Calculated properties

Calculations on lithium platinate (space group C2/m, monoclinic) with DFT-r2SCAN yield a first-neighbor distance r(Pt–O) of 2.03 Å and a first-neighbor distance r(Li–O) of 2.09 Å.

With DFT-r2SCAN, we obtain for Ba9La3Mg5Nb7O36 (space group Pmm2) a first-neighbor distance r(Nb–O) of 1.90 Å, a first-neighbor distance r(Mg–O) of 2.05 Å, a first-neighbor distance r(La–O) of 2.53 Å and a first-neighbor distance r(Ba–O) of 2.81 Å.

Calculations on YNi4ZnAl2 (space group R-3m) with DFT-r2SCAN yield a first-neighbor distance r(Ni–Zn) of 2.32 Å, a first-neighbor distance r(Ni–Al) of 2.39 Å and a first-neighbor distance r(Y–Ni) of 2.90 Å.

With r2SCAN+rVV10, we obtain for Cs<sub>5</sub>PtAs<sub>2</sub> (space group P6<sub>3</sub>/mmc, hexagonal) a first-neighbor distance r(Pt–As) of 2.42 Å, a first-neighbor distance r(Cs–Pt) of 3.53 Å and a first-neighbor distance r(Cs–As) of 3.57 Å.

Calculations on MgNi<sub>2</sub>Zn (space group Fm-3m, cubic) with DFT-r2SCAN yield a first-neighbor distance r(Mg–Ni) of 2.53 Å and a first-neighbor distance r(Ni–Zn) of 2.53 Å.

Calculations on MnMoB2 (space group Amm2) with DFT-r2SCAN yield a shortest B–B bond length of 1.82 Å, a first-neighbor distance r(Mn–B) of 2.26 Å and a first-neighbor distance r(Mo–B) of 2.28 Å.

With DFT-r2SCAN, we obtain for Ca<sub>3</sub>Au<sub>8</sub>In (space group R3m, rhombohedral) a shortest Au–Au bond length of 2.78 Å, a first-neighbor distance r(Ca–Au) of 3.16 Å and a first-neighbor distance r(Au–In) of 3.20 Å.

With DFT-r2SCAN, we obtain for Sc<sub>3</sub>RuGa<sub>3</sub>Si<sub>2</sub> (space group P-62m, hexagonal) a first-neighbor distance r(Ga–Si) of 2.54 Å, a first-neighbor distance r(Ru–Ga) of 2.58 Å and a first-neighbor distance r(Sc–Ru) of 2.76 Å.